Calculated properties

ScTiGe4 (scandium titanium germanide) in Amm2
functional: r2SCAN
principal EFG component V_zz at the Sc site: 1.06 ×10²¹ V/m²
asymmetry parameter of the electric field gradient at Sc: 0.47
magnitude of C_Q(Sc): 5.63 MHz
maximum scandium nuclear quadrupole resonance (NQR) frequency: 1.18 MHz
principal EFG component V_zz at the Ti site: 0.91 ×10²¹ V/m²
asymmetry parameter of the electric field gradient at Ti: 0.73

CsTlCoI4 (cesium thallium cobalt iodide) in P2_1/m
functional: r2SCAN+U+rVV10
principal EFG component V_zz at the Cs site: -3.93 ×10²¹ V/m²
asymmetry parameter of the electric field gradient at Cs: 0.55
magnitude of C_Q(Cs): 0.326 MHz
maximum cesium nuclear quadrupole resonance (NQR) frequency: 0.068 MHz
principal EFG component V_zz at the Tl site: -2.48 ×10²¹ V/m²
asymmetry parameter of the electric field gradient at Tl: 0.12

Cs2PS4 in P21/m
functional: r2SCAN+rVV10
principal EFG component V_zz at the P site: 3.02 ×10²¹ V/m²
asymmetry parameter of the electric field gradient at P: 0.77

Ca2Sc2Bi2P (calcium scandium bismuth phosphide) in I4/mmm
functional: r2SCAN+rVV10
principal EFG component V_zz at the P site: 3.21 ×10²¹ V/m²
asymmetry parameter of the electric field gradient at P: 0.00

Zr6MoIn intermetallic in R-3
functional: r2SCAN
principal EFG component V_zz at the Zr site: 9.58 ×10²¹ V/m²
asymmetry parameter of the electric field gradient at Zr: 0.71
magnitude of C_Q(Zr): 40.8 MHz
maximum zirconium nuclear quadrupole resonance (NQR) frequency: 11.3 MHz
principal EFG component V_zz at the Mo site: 3.48 ×10²¹ V/m²
asymmetry parameter of the electric field gradient at Mo: 0.00

GdNbO4 in I41/a
functional: r2SCAN
principal EFG component V_zz at the Gd site: -4.37 ×10²¹ V/m²
asymmetry parameter of the electric field gradient at Gd: 0.00
magnitude of C_Q(Gd): 134 MHz
maximum gadolinium nuclear quadrupole resonance (NQR) frequency: 67.2 MHz
principal EFG component V_zz at the Nb site: 7.96 ×10²¹ V/m²
asymmetry parameter of the electric field gradient at Nb: 0.00

In3Se2 (indium selenide) in Fdd2
functional: r2SCAN+rVV10
principal EFG component V_zz at the Se site: -4.19 ×10²¹ V/m²
asymmetry parameter of the electric field gradient at Se: 0.46

V3Co2Pt2 intermetallic in Cmmm
functional: r2SCAN
principal EFG component V_zz at the Co site: 2.82 ×10²¹ V/m²
asymmetry parameter of the electric field gradient at Co: 0.47
magnitude of C_Q(Co): 28.7 MHz
maximum cobalt nuclear quadrupole resonance (NQR) frequency: 6.00 MHz

SrCu4Sn12 in Im-3
functional: r2SCAN
principal EFG component V_zz at the Sr site: 0.00 ×10²¹ V/m²
principal EFG component V_zz at the Cu site: 0.60 ×10²¹ V/m²
asymmetry parameter of the electric field gradient at Cu: 0.00
magnitude of C_Q(Cu): 3.19 MHz
maximum copper nuclear quadrupole resonance (NQR) frequency: 1.60 MHz
principal EFG component V_zz at the Sn site: 8.84 ×10²¹ V/m²

ErMo(CN)8·4H2O in P4/nmm
functional: r2SCAN+rVV10
principal EFG component V_zz at the Mo site: 1.03 ×10²¹ V/m²
asymmetry parameter of the electric field gradient at Mo: 0.00
magnitude of C_Q(Mo): 0.547 MHz
maximum molybdenum nuclear quadrupole resonance (NQR) frequency: 0.164 MHz
principal EFG component V_zz at the O site: -13.9 ×10²¹ V/m²
asymmetry parameter of the electric field gradient at O: 0.70

BaInIrO6 (barium indium iridium oxide) in P312
functional: r2SCAN
principal EFG component V_zz at the Ba site: -4.28 ×10²¹ V/m²
asymmetry parameter of the electric field gradient at Ba: 0.01
magnitude of C_Q(Ba): 24.4 MHz
maximum barium nuclear quadrupole resonance (NQR) frequency: 12.2 MHz
principal EFG component V_zz at the In site: 5.58 ×10²¹ V/m²
asymmetry parameter of the electric field gradient at In: 0.21

YRuH5 (yttrium ruthenium hydride) in Immm
functional: r2SCAN
principal EFG component V_zz at the Y site: 9.31 ×10²¹ V/m²
asymmetry parameter of the electric field gradient at Y: 0.24
principal EFG component V_zz at the Ru site: 26.0 ×10²¹ V/m²
asymmetry parameter of the electric field gradient at Ru: 0.24
magnitude of C_Q(Ru): 289 MHz
maximum ruthenium nuclear quadrupole resonance (NQR) frequency: 85.7 MHz